Calculated properties

When orthorhombic Mg2AlSbN4 (space group Pmn21) (+1.5% strain along [001], no Poisson relaxation) is calculated with r2SCAN, the electron effective mass is 0.25 m_0.

When Rb6AsP (space group P-6m2) is calculated with r²SCAN+rVV10, the electron effective mass is 0.16 m_0.

We ran r²SCAN+U on triclinic La4MgMo2O12 (space group P-1) and found that its electron effective mass is 4.30 m_0.

We ran r²SCAN+rVV10 on C6H14N8O2 (space group C2/c) and found that its electron effective mass is 8.70 m_0.

We ran r²SCAN+D3(BJ) on monoclinic ordered GaBr0.25Cl0.75 (space group Cm) (remark: doubtful: it relaxed to a cell whose proportions differ from the given one's by over 8%) and found that its electron effective mass is 0.17 m_0.

We ran r²SCAN+rVV10 on Nb4P2S21 (space group C2) and found that its electron effective mass is 5.10 m_0.

When CaCr2HfO6 (space group R3) is calculated with r²SCAN+U, the electron effective mass is 4.10 m_0.

We ran r2SCAN on Cs3Mg2HgF9 (space group P-3m1) and found that its electron effective mass is 0.93 m_0.

When monoclinic YClBr2 (space group C2/m) is calculated with TASK (remark: doubtful), the electron effective mass is 1.95 m_0.

We ran r²SCAN+rVV10 on monoclinic Na3NdEr2Se6 (space group C2/m) and found that its electron effective mass is 0.50 m_0.

When rhombohedral PaNI (space group R-3m) is calculated with r²SCAN+rVV10, the electron effective mass is 5.20 m_0.

We ran r²SCAN+U on monoclinic AmGe2VO7 (space group C2) and found that its electron effective mass is 12.00 m_0.